Simulation summary

With r²SCAN, we obtain for orthorhombic CaN4 (Cmmm, No. 65) a conventional cell volume (10 atoms) of 175.8 Å³ and a volume per atom of 17.58 Å³.

Calculations on cubic TiPd2In (Fm-3m, No. 225) with GGA-PBEsol yield a conventional cell volume of 257.3 Å³ and a number of atoms in the cell of 16.

Calculations on tetragonal CsTaO2F2 (P4/mmm, No. 123) with r2SCAN+rVV10 yield a conventional cell volume (Z = 1) of 100.1 Å³.

With r2SCAN+rVV10, we obtain for trigonal Ni2Co4Al3 (P-3m1, No. 164) a conventional cell volume (9 atoms) of 103.2 Å³.

With r2SCAN+rVV10, we obtain for Ag5(PO4)Se (P4/nmm) a conventional cell volume of 336.8 Å³ and a number of atoms in the cell of 22.

Calculations on orthorhombic NdRhSb (Pnma, No. 62) with r²SCAN yield a conventional cell volume (12 atoms) of 271.2 Å³.

With r2SCAN+rVV10, we obtain for tetragonal NH4AgMoS4 (I-4, No. 82) a conventional cell volume (22 atoms) of 359.7 Å³.

Calculations on tetragonal Cs2TcBr4I2 (I4/mmm, No. 139) with r²SCAN yield a conventional cell volume (18 atoms) of 663.5 Å³ and a volume per atom of 36.86 Å³.

With r2SCAN+rVV10, we obtain for monoclinic CuPtMo2S6 (P2/m, No. 10) a conventional cell volume of 1470 Å³ and a number of formula units Z of 8.

With r²SCAN, we obtain for NdNiSb2 (P4/nmm) a conventional cell volume of 188.7 Å³ and a number of atoms in the cell of 8.

With r²SCAN, we obtain for tetragonal In8Sb (I4/mmm, No. 139) a conventional cell volume of 484.4 Å³, a number of atoms in the cell of 18 and a volume per atom of 26.91 Å³.

With r2SCAN+rVV10, we obtain for monoclinic SiPSe (P2_1, No. 4) a conventional cell volume (Z = 4) of 283.7 Å³ and a volume per atom of 23.64 Å³.

With WC, we obtain for CdSnTe2 (R-3m) a conventional cell volume (hexagonal axes, Z = 3) of 351.5 Å³.

With r²SCAN, we obtain for Ir3PtCu2Al10 (Amm2) a conventional cell volume (32 atoms) of 448.0 Å³.

With PET-OMat-S (machine-learned potential), we obtain for cubic Hg3PbTe4 (Pm-3m, No. 221) a conventional cell volume (Z = 1) of 247.0 Å³.

With r²SCAN, we obtain for tetragonal Pt2RhCu5 (I4/mmm, No. 139) a conventional cell volume (16 atoms) of 205.5 Å³.